At the r2SCAN+rVV10 level, C₈H₂₄FeGe₄N₂S₁₀ [#82] shows a hole mass (in the ab plane) of 2.5 m_e. According to DFT (PBEsol), the (010) RaAg₂SnS₄ surface [#23] (7.2 Å thick) has a surface ionization energy of 5.6 eV. At the r2SCAN meta-GGA level, Eu₂BN₂Cl [#166] shows a magnetisation of 1.38 T and a spin polarisation at Fermi level of 100 %. At the B3PW91 level, InGaAl₂N₄ [#25] shows a calculated band gap of 3.4 eV. At the r2SCAN+rVV10 level, CsRbSiTeSeS [#12] shows a quadrupole coupling size (Rb) of 10.7 MHz, a highest NQR line (Rb) of 5.95 MHz, a field gradient Vzz (Si) of -2.69 ×10²¹ V/m², a field gradient's asymmetry (Si) of 0.87, a field gradient Vzz (Te) of 53.1 ×10²¹ V/m² and a field gradient's asymmetry (Te) of 0.10. According to DFT (PBEsol), InGaO₃ II (temperature: 300, grain: 20) has a lattice thermal conductivity in its best direction at 300 K by the Boltzmann equation in PBEsol of 22.02 W/(m K), a mean lattice thermal conductivity with one isotope of each element at 300 K by the Boltzmann equation in PBEsol of 21.56 W/(m K), a share of the heat-carrying phonons' scattering that is by four-phonon collisions at 300 K by the Boltzmann equation in PBEsol of 4.0 %, a free path beyond which half of the heat is carried at 300 K by the Boltzmann equation in PBEsol of 102.7 nm, a lattice thermal conductivity along a at 300 K by the Boltzmann equation in PBEsol of 22.02 W/(m K) and a lattice thermal conductivity along b at 300 K by the Boltzmann equation in PBEsol of 22.02 W/(m K). At the r2SCAN meta-GGA level, Sc₂In₂GaN₅ [#166] shows a lowest optical phonon at the zone centre (negative if imaginary) of 77.34 cm⁻¹, a mean electronic relative permittivity of 8.302, a long-wavelength refractive index (mean over directions) of 2.881 and a birefringence (extraordinary less ordinary index) of -0.056. At the HSE06 hybrid DFT level, a nearest-neighbor Si_Al–V_N pair in wurtzite AlN [#186] (remark: Si_Al–v_N(+4) may not be converged) shows a metastable transition level above valence band (+4/+3) of 0.59 eV and a metastable transition level below conduction band (+4/+3) of 5.01 eV. According to r2SCAN meta-GGA, Ba6PdPtAu [P-31c] has a resistivity times mean free path along worst axis of 45.7 ×10⁻¹⁶ Ω m². According to r2SCAN meta-GGA, CaMgAg [#63] has a states at the Fermi level of 0.51 per eV per atom. According to r2SCAN meta-GGA, YGa₂BO₆ [#15] has an electron mass (at 13° from c) of 0.50 m_e and an electron mass (across that direction) of 0.47 m_e. At the r2SCAN+rVV10 level, Rb₂ReI₂Cl₄ [#12] shows a net magnetic moment of 0.0 μB per atom. At the r2SCAN meta-GGA level, the (001) PbBiVO₅ surface [#12] (top layer O, then V, from the bulk band edges) shows a surface ionization energy of 7.6 eV. At the r2SCAN meta-GGA level, Sr₅LaZn₆ [#65] shows a field gradient Vzz (La) of 1.54 ×10²¹ V/m², a field gradient's asymmetry (La) of 0.06, a quadrupole coupling size (La) of 7.69 MHz and a highest NQR line (La) of 1.65 MHz. At the HSE06 hybrid DFT level, a Co_Al center in AgCd₂AlO₄ [#121] shows a transition level above valence band (+1/0) of 0.44 eV and a transition level below conduction band (+1/0) of 0.92 eV. According to r2SCAN meta-GGA, Sc2Se2S [C2/m] has an elastic constant (C46) of 0.2 GPa. At the optPBE-vdW level, KNbS₃ [#38] (ε_[001] = -1.2%, uniaxial) (remark: doubtful: it relaxed to a cell whose proportions differ from the given one's by over 8%) shows an energy relative to the unstrained cell of 0.131 meV/atom and a uniaxial stress, positive in tension of -0.096 GPa. At the r2SCAN+rVV10 level, Ag₅CuBr₈ [#82] shows a magnetisation of 0.054 T and a spin polarisation at Fermi level of -26 %. According to AM05, ZnTa₂O₆ [#44] (remark: doubtful) has a mean electron effective mass of 0.73 electron masses. According to HSE06 + spin-orbit coupling, InAs/Al0.1875Ga0.8125P0.0625Sb0.9375 on InAs(110) has an electron barrier from the first layer into the second of 1.007 eV, a hole barrier from the first layer into the second of -0.508 eV, a calculated first layer's gap of 0.300 eV and a calculated second layer's gap of 0.799 eV. At the r2SCAN shifted to the HSE06 gap + spin-orbit coupling level, Zn₃In₂Te₆ [#146] shows a refractive index at long wavelengths of 2.88, an electronic permittivity of 8.30, a refractive index at 589 nm of 3.32, a birefringence at long wavelengths of 0.018, a birefringence at 589 nm of 0.075 and an onset of direct absorption at 1 per μm of 1.43 eV. According to r2SCAN meta-GGA, Cu₂Pd₃O₈ [#12] has a net magnetic moment of 0.0 μB per atom. According to r2SCAN meta-GGA, CaMg₅Au₆ [#10] has a states at Fermi level with spin-orbit coupling of 0.29 per eV per atom. At the r2SCAN meta-GGA level, Fe₅IrAl₆ [#65] shows a states at Fermi level with spin-orbit coupling of 0.27 per eV per atom and a cohesive energy with spin-orbit coupling of 4.60 eV/atom. According to r2SCAN meta-GGA, Mg₃RhCu₂ [#123] has a shear modulus of 46.7 GPa, a Young's modulus of 119 GPa, a Poisson ratio of 0.28, a density of 5.56 g/cm³, a hydrostatic bulk modulus of 88.7 GPa and a universal anisotropy index of 1.5. At the r2SCAN meta-GGA level, Ni7Ga [Fm-3m] shows a volume of 11 Å³ per atom. According to r2SCAN with HSE06 band edges, a S_F center in rutile MgF₂ [#136] (growth conditions most conducive to defect formation) (remark: further charges may be stable) has a formation energy with Fermi level in mid gap of 3.16 eV. According to r2SCAN+U, Mn₃TiP₆Te₂O₂₄ [#146] has a log moment slope with log volume of 0.02 and a hydrostatic bulk modulus of 60.2 GPa. According to r2SCAN meta-GGA, IrCu₄Zn [#65] (remark: metallic, and in good metals electrons carry most of the heat) has a bulk over shear modulus of 3.07, a longitudinal sound speed of 4.77 km/s, a transverse sound speed of 2.27 km/s, a mean sound speed of 2.56 km/s, a Debye temperature of 330 K and a minimum lattice thermal conductivity of 0.97 W/(m K). According to r2SCAN meta-GGA, YScNi₂Al₄ [#38] has a mean Bader basin volume (Y) of 15.3 Å³, a mean Bader basin volume (Sc) of 12.1 Å³, a mean Bader basin volume (Ni) of 26.9 Å³ and a mean Bader basin volume (Al) of 13.2 Å³. At the r2SCAN meta-GGA level, Ca₂Pd₃Ag [#166] shows a density of states within about 0.2 eV of the Fermi level of 0.380 states/eV per atom, a Drude plasma energy (mean over directions) of 4.462 eV, a Drude plasma energy (in the basal plane) of 4.341 eV, a Drude plasma energy (along c) of 4.694 eV, a resistivity times mean free path, ρλ (mean over directions) of 16.56 10⁻¹⁶ Ω m² and a resistivity times mean free path, ρλ (in the basal plane) of 17.38 10⁻¹⁶ Ω m². At the r2SCAN meta-GGA level, MnScInS₃ [#63] shows a Curie Weiss temperature of -431 K.